DFT results

YScGeO₅ [C2/c]
functional: r²SCAN
energy above hull: 69 meV/atom
cohesive energy: 6.38 eV/atom
density: 4.70 g/cm³

calcite-type AlBO3 [R-3c]
functional: r²SCAN
Frohlich mass (hole): 1.9 m_e
Frohlich mass (electron): 1.0 m_e

Ba₆PoO₈ [Fm3̄m]
functional: r²SCAN
nearest neighbours (Po–O): 2.30 Å
nearest neighbours (Ba–O): 2.72 Å

La₂PtPdP₂ [P6̄m2], biaxially strained by +2% in the (0001) plane
functional: BLYP
lowest optical phonon at the zone centre (negative if imaginary): 50.53 cm⁻¹

La₃SbSe₆ [Cmc2₁]
functional: r2SCAN+rVV10
distance to the next valence band: 0.25 eV

LiSb₃O₈ [P2₁/c]
functional: r2SCAN shifted to the HSE06 gap
refractive index at 589 nm (at 32° from a): 1.94
refractive index at 589 nm (along b): 1.95
refractive index at 589 nm (at 25° from c): 2.02

La8Pd5Pt [I-4]
functional: r²SCAN
plasma frequency: 1.77 eV
rms Fermi velocity: 1.78 ×10⁵ m/s
resistivity times mean free path: 31.3 ×10⁻¹⁶ Ω m²
lowest plasma frequency: 1.66 eV
highest plasma frequency: 1.82 eV
resistivity times mean free path along best axis: 30.1 ×10⁻¹⁶ Ω m²

CuZnMnSnSe₄ [I4̄]
functional: HSE
calculated band gap: 0.44 eV